Task: estimate the r2SCAN result for CuS₈Sc₅ (space group F4̄3m, #216) (remark: signs depend on the cell's orientation).
Answer: electronic contribution to the electro-optic coefficient r41 -3.21 pm/V

Q: What does r²SCAN + SOC give for KP (space group P2₁2₁2₁, #19)?
A: The carrier concentration n = p in the undoped material at 900 K is 3.2e+16 cm⁻³.

Q: What does r²SCAN+rVV10 with HSE06 band edges give for Rb vacancy in Rb2(OH)Br (space group P21/m) (site 2e at 0.21 0.25 0.38, in the growth that favours it most) (remark: further charges may be stable)?
A: The defect formation energy of the 0 charge state for EF at the valence band edge is 1.67 eV and the defect formation energy of the -1 charge state for EF at the valence band edge is 3.62 eV.

Task: estimate the PBEsol result for Al₃GeSr₂ (space group R3̄m, #166).
Answer: lowest zone-center optical phonon frequency (negative if imaginary) 108.0 cm⁻¹, 300 K lattice-scattering resistivity in the basal plane 29.96 μΩ-cm, phonon-limited electrical resistivity ρc at 300 K 33.81 μΩ-cm and electron MFP at 300 K 6.097 nm

Task: estimate the PBEsol result for VNi2Ga (space group I4/mmm).
Answer: bulk modulus 206 GPa

Task: estimate the PBEsol result for BaKSb (space group P6̄2m, #189) (remark: without LO-TO splitting).
Answer: top zone-centre optical mode 154 cm⁻¹

Q: What does r2SCAN give for Ca2Ni4GaAs3 (space group P-4m2)?
A: The G is 46.5 GPa, the E-modulus is 122 GPa, the Poisson coefficient is 0.31, the density is 6.34 g/cm³, the inverse volume compressibility is 109 GPa and the elastic anisotropy (universal index) is 0.33.

Task: estimate the OFR2 result for ScNbP2 (space group P4/mmm).
Answer: formation enthalpy -1.13 eV per atom